Calculated properties

monoclinic aluminum niobate [C2/m, No. 12] was studied in r²SCAN, where its lowest q = 0 optical phonon frequency ν_opt (minus sign if imaginary) equals 124.9 1/cm, its average ε∞ equals 3.899 and its n_avg (long-wavelength limit, mean over directions) equals 1.974.
triclinic Sc2MnS2Se2 [P1, No. 1] was studied in PBEsol, where its lowest q = 0 optical phonon frequency ν_opt (minus sign if imaginary) equals 63.46 1/cm.
rhombohedral HgRb2Cs2Sb2 [R-3m, No. 166] was studied in AM05 (remark: doubtful: it includes the strain energy of another functional's geometry), where its heat of formation equals -0.4 eV per atom.
Within r²SCAN, hexagonal diplatinum silicide is found to have a linear strain along a (%) per 1% increase in volume of 0.24 and a per cent change in c-axis length for a unit-cell volume change of 1 per cent of 0.52.
P-type conduction in rock-salt yttrium phosphide [Fm-3m, No. 225] was studied in HSE06 + SOC, where its thermopower S with 1e+18 carriers/cm³ at 600 K equals -16 μV K⁻¹, its thermopower S with 1e+19 carriers/cm³ at 600 K equals -15 μV K⁻¹, its thermopower S with 1e+20 carriers/cm³ at 600 K equals -5 μV K⁻¹ and its thermopower S with 1e+21 carriers/cm³ at 600 K equals 36 μV K⁻¹.
trigonal Pt2Sc3 [P-3m1, No. 164] was studied in r²SCAN, where its calculated energy gap including spin-orbit interaction equals 0.00 eV.
Within r2SCAN shifted to the HSE06 gap, monoclinic PtLa2SrO6 [P2_1/c, No. 14] is found to have an energy at which direct absorption first reaches 1 per micrometre of 4.04 eV, a calculated absorption onset energy minus bandgap of 0.13 eV, an energy at which direct absorption first reaches 10 per micrometre of 5.46 eV, a direct-transition absorption coefficient α(589 nm) of 0.00 per μm and an ideal solar conversion efficiency of a 0.5 micron thick PV cell without phonon-assisted absorption of 0.0 %.
tetragonal Al4NP2As [P-4m2, No. 115] (at the lattice parameters of Ga4NP2As) was studied in GW (G0W0@r2SCAN), where its calculated minimum vertical band gap equals 1.826 eV.
Within r²SCAN, cubic AlIrZrMg [F-43m, No. 216] is found to have a position of the strongest Raman peak of 252 1/cm, an area % of the strongest Raman peak of 76, an absolute Raman scattering efficiency of the strongest line of 6400 ×10⁻⁹ per cm per sr, a Raman efficiency summed over all modes of 8500 ×10⁻⁹ per cm per sr and a mean optical dielectric constant of 17.48.
Within HSE06, orthorhombic Co2PtGeSi2 [Amm2, No. 38] is found to have a V/N of 13 Å3/atom.
Within r²SCAN, rhombohedral Ga2Zn3Se6 [R3, No. 146] (remark: signs depend on the cell's orientation) is found to have a r33 (ionic) of -0.36 pm/V, a r51 (ionic) of 0.32 pm/V, a r13 (ionic) of 0.14 pm/V, a r11 (ionic) of 0.23 pm/V, a r41 (ionic) of 0.16 pm/V and a r22 (ionic) of -0.08 pm/V.
monoclinic Bi2MgCa2 [P2_1/c, No. 14] was studied in r2SCAN+rVV10, where its Pugh's ductility index (B/G) equals 1.86, its longitudinal wave speed cL equals 3.30 km/s, its transverse elastic wave velocity vt equals 1.84 km/s, its mean acoustic wave velocity equals 2.05 km/s, its T_Debye equals 194 K and its minimal lattice thermal conductivity (k_min) equals 0.39 W m⁻¹ K⁻¹.